- RuCu2O5 (I4mm, no. 107): r2SCAN+U+rVV10 barrier height for layer gliding 2.26 meV Å⁻², sliding barrier ΔE_slide (larger value if there are two inequivalent gaps) 2.26 meV Å⁻²
- As2TeS6 (C2/m, no. 12): r2SCAN+D4 barrier height for layer gliding 1.78 meV Å⁻², sliding barrier ΔE_slide (larger value if there are two inequivalent gaps) 1.78 meV Å⁻²